DFT results

r2SCAN + SOC predicts that electrons in SrInF5 in C2/c has a thermoelectric power (TEP) at 300 K with doping of 1e+18 per cubic centimetre of -434 μV/K, a thermoelectric power (TEP) at 300 K with doping of 1e+19 per cubic centimetre of -241 μV/K and a thermoelectric power (TEP) at 300 K with doping of 1e+20 per cubic centimetre of -84 μV/K.

r2SCAN meta-GGA predicts that tetragonal V2FeNiIr2Al2 in P-4m2, tetragonal (remark: metallic, and in good metals electrons carry most of the heat) has a B/G of 3.29, a longitudinal sound velocity of 5.39 km/s, a shear sound velocity of 2.51 km/s, an average sound velocity of 2.82 km/s, a θD of 358 K and a κph,min of 1.0 W/mK.

r2SCAN+rVV10 predicts that tetragonal Rb2SiBrCl5 in I4mm, tetragonal has a first-neighbor distance r(Si–Cl) of 2.22 Å, a first-neighbor distance r(Si–Br) of 2.43 Å and a first-neighbor distance r(Rb–Br) of 3.49 Å.

r2SCAN meta-GGA gives Sm3OsO7 in Cmcm a splitting between the top valence band and the next same-spin band of 0.00 eV.

HSE06 with spin-orbit coupling where it matters, over all directions gives orthorhombic In5As3S3 in Pmm2, orthorhombic (carriers: electrons) an electron band mass of 0.13 m_0.

r2SCAN meta-GGA predicts that monoclinic Ca8Pt2Bi in C2/m, monoclinic has a Bi-site Vzz of 31.1 ×10²¹ V/m², a η of the EFG at Bi of 0.65, a Bi NQCC (absolute value) of 318 MHz and a highest NQR transition frequency for Bi of 51.1 MHz.

r2SCAN + SOC gives triclinic BaAu2SiSe3S in P1, triclinic (remark: The undoped crystal's own electrons and holes change the coefficient by 10 μV/K or more up to 10¹⁸ per cm³ at 900 K, and the second set's often at heavier doping and lower temperature too. Those values hang on the gap, and on giving electrons and holes the same relaxation time. r2SCAN usually makes a gap too narrow. HSE06 gives these bands a gap of 1.41 eV) an intrinsic S at 600 K of -200 μV/K and an intrinsic S at 900 K of -147 μV/K.

r2SCAN+U gives the MnSiO3 clinopyroxene (100) surface (terminated by half a plane of Mn over 2 O, O and Si and, on the other side, terminated by half a plane of Mn over 2 O) an average surface energy of 1.18 J m-2, an E_CBM − ESS (lowest unoccupied surface state) of 1.35 eV and an azimuthally averaged mean surface stress (tensile > 0) of -1.9 N/m.